{"formula": "iron cobalt silicide (Fe3CoSi4)", "sg": "R3, #146", "case": "biaxial ε_∥ = +1.2%, (0001) plane", "xc": "DFT-r2SCAN", "mean density of states in a window of roughly ±0.2 eV centred on E_F [states/eV per atom]": 0.429, "spin polarisation near the Fermi level [%]": -63.37, "highest spin magnetic moment among all atomic sites [Bohr magnetons]": 1.200}